According to rev-vdW-DF2, Mg5Ti3 in I4/mmm has a conventional cell volume of 312.0 Å³, a number of formula units Z of 2 and a volume per atom of 19.50 Å³.

At the DFT-LDA level, AgAu2CoIn2 in C2 (remark: not the ground state; doubtful) shows a unit-cell volume (Z = 2) of 206.2 Å³.

According to PET-MAD-S 1.6 (machine-learned potential), CsInI4 in Cmmm has a conventional cell volume (Z = 2) of 614.6 Å³.

At the r2SCAN meta-GGA level, LaNa3Te3 in R-3 shows a unit cell volume (hexagonal axes) of 1498 Å³ and a number of formula units Z of 6.

At the DFT (PBEsol) level, CsPZn in P-6m2 shows a unit-cell volume (3 atoms) of 81.99 Å³.

At the MACE-MPA-0 (machine-learned potential) level, CoNi3Si4 in P21/m shows a unit-cell volume of 191.1 Å³ and a number of formula units Z of 2.

At the r2SCAN meta-GGA level, H3MnRb in P63/mmc shows a cell volume V of 163.8 Å³ and a number of atoms in the cell of 10.

At the r²SCAN+rVV10 level, Ba2InMnS5 in Cmc21 shows a volume of the unit cell of 901.4 Å³, a number of atoms in the cell of 36 and a volume per atom of 25.04 Å³.

At the r²SCAN+rVV10 level, BeO3Zn2 in Cmc21 shows a conventional cell volume (Z = 4) of 234.2 Å³.

According to vdW-DF2, Mg3CdSSeTe2 in Cm has a conventional cell volume of 501.3 Å³ and a number of formula units Z of 2.

At the r2SCAN meta-GGA level, B4TaZr in P6/mmm shows a volume of the conventional unit cell (6 atoms) of 57.90 Å³.

At the HSE06 hybrid DFT level, HfO7V2 in Pa-3 shows a cell volume of 696.8 Å³, a number of atoms in the cell of 40 and a volume per atom of 17.42 Å³.

According to optB88-vdW, AlCl3 in R-3 has a unit cell volume (hexagonal axes) of 529.5 Å³ and a number of atoms in the cell of 24.

According to optB86b-vdW, Rh2TaZn in P4/mmm has a unit cell volume (4 atoms) of 58.64 Å³.

At the PET-OMAD-S+D3(BJ) (machine-learned potential) level, InS in P-6m2 shows a cell volume of 196.2 Å³, a number of atoms in the cell of 8 and a volume per atom of 24.53 Å³.

At the r2SCAN meta-GGA level, LiNa2 in P4/nmm shows a volume of the unit cell (6 atoms) of 192.2 Å³ and a volume per atom of 32.03 Å³.

According to r2SCAN meta-GGA, Ti2V4Pd3 in Fmm2 has a unit cell volume of 524.9 Å³, a number of formula units Z of 4 and a volume per atom of 14.58 Å³.

At the DFT (PBEsol) level, Al2Cu3O6Sc in P-3m1 shows a conventional cell volume (12 atoms) of 129.4 Å³ and a volume per atom of 10.78 Å³.

At the r2SCAN meta-GGA level, Au2Mo in Fd-3m shows a volume of the unit cell (24 atoms) of 418.9 Å³.

At the r2SCAN meta-GGA level, LiNi2Sb in Fm-3m shows a volume of the unit cell of 208.8 Å³ and a number of atoms in the cell of 16.

According to r²SCAN+rVV10, Cd5Cs4Cu3Sb15 in R3 has a unit cell volume (hexagonal axes) of 5101 Å³, a number of atoms in the cell of 162 and a volume per atom of 31.49 Å³.

According to r2SCAN meta-GGA, LaSi2SrZn2 in C2/c has a cell volume of 1107 Å³ and a number of atoms in the cell of 48.

According to PET-MAD-S 1.6+D3(BJ) (machine-learned potential), CdRb2Sb2Zn in P-6m2 has a cell volume V (6 atoms) of 205.9 Å³ and a volume per atom of 34.32 Å³.

According to r2SCAN meta-GGA, NbPtZr2 in Ama2 has a unit cell volume of 305.6 Å³, a number of atoms in the cell of 16 and a volume per atom of 19.10 Å³.